| formula | symmetry | case | functional | remark | result |
|---|---|---|---|---|---|
| GaRu3 | Pm-3m | lattice fixed to that of Fe3Ga | DFT (PBEsol) | - | single-crystal elastic constant C44 172.3 GPa; Hill-averaged Poisson ratio 0.396; vL (polycrystal) 7.139 km/s; speed of sound (shear waves, polycrystal) 2.957 km/s; elastic Debye temperature θD 439.3 K |
| AlS7TiY3 | P63 | - | r2SCAN meta-GGA | - | per-atom electron population of the occupied Y(4d) states 1.7; per-atom electron population of the occupied Al(3p) states 1.6; per-atom electron population of the occupied Ti(3d) states 2.9; VBM-referenced center of mass of the occupied Ti 3d partial DOS -2.22 eV; per-atom electron population of the occupied S(3p) states 4.8; VBM-referenced center of mass of the occupied S 3p partial DOS -4.04 eV |
| Hg2In4MnSn2 | C2/m | - | r2SCAN meta-GGA | - | intermediate principal plasma energy normalized to the largest 0.85; solar absorptivity of a planar surface 24 %; luminous transmittance in daylight (10 nm film) 17 %; −ε1/ε2 at 633 nm 0.92; reflectance at 633 nm 76 %; 633 nm reflectivity contrast between light polarizations 13 points |
| orthorhombic BaAu2P4 (001) deposited on orthorhombic Ag2BaSnSe4 (010) | - | - | r2SCAN+rVV10 | - | work of separation per unit area 0.529 J/m^2; shortest film–substrate distance 2.46 Å; interface dipole barrier -0.393 eV |
| Au2Cu3Ga2 | C2/m | - | r2SCAN meta-GGA | - | Cu 3d contribution to N(EF) in states per eV per Cu atom 0.090; Au 5d contribution to N(EF) in states per eV per Au atom 0.083; Ga 4s contribution to N(EF) in states per eV per Ga atom 0.10; Ga 4p contribution to N(EF) in states per eV per Ga atom 0.34 |
| ReSTe | F-43m | (111) plane strained biaxially by +3%, remaining dimensions unchanged | r2SCAN meta-GGA | - | average in-plane stress (σxx + σyy)/2 (tensile > 0) 4.842 GPa |
| rhombohedral YOF | R-3m | at 600 K | r2SCAN meta-GGA | - | frequency below which phonons contribute 50% of κL 88 1/cm; frequency below which phonons contribute 90% of κL 256 1/cm |
| AlCScY2 | P4/mmm | - | r2SCAN meta-GGA | - | Vzz at the Y nucleus -20.0 ×10²¹ V/m²; EFG asymmetry (Y) 0.02; Vzz at the Sc nucleus -12.4 ×10²¹ V/m²; EFG asymmetry (Sc) 0.00; absolute value of eQV_zz/h at the scandium nucleus 66.0 MHz; highest Sc NQR frequency 14.1 MHz |
| RhSn4 | Ccce | (010) surface, 11.5 Å film | DFT (PBEsol) | - | surface energy per unit area 0.63 J/m^2 |
| Hf4S9TeZr | P3m1 | - | rMS-RPBEl | - | DOS near EF (about ±0.4 eV) 0.201 states/eV per atom |
| BiNiZr | Cmcm | two-dimensional structure, 2-layer | r2SCAN+rVV10 | doubtful | energy of cleavage 0.59 J/m^2 |
| AgGd2Zn | P4/mmm | -1% (001) biaxial strain | SevenNet-0 (machine-learned potential) | - | ΔE vs. the undeformed cell 0.906 meV/atom; average in-plane stress (σxx + σyy)/2 (tensile > 0) -0.599 GPa |
| CuIn4Rh5 | P4/mmm | - | r2SCAN meta-GGA | - | Rh 4d contribution to N(EF) in states per eV per Rh atom 0.59; Cu 3d contribution to N(EF) in states per eV per Cu atom 0.30; In 5s contribution to N(EF) in states per eV per In atom 0.011; In 5p contribution to N(EF) in states per eV per In atom 0.11 |
| Br2Cl4CsInZn | C2 | - | LDA+U | - | mean atomic volume 30.1 Å3/atom |
| Pbcn FeAl3Si2(100) on Pnma SrIn2O4(100) | - | - | r2SCAN+rVV10 | - | shortest film–substrate distance 1.70 Å; interface dipole barrier 0.83 eV |
| Pa3Rh3Sb4 | I-43d | - | r2SCAN meta-GGA | - | ΔHf -0.94 eV/atom |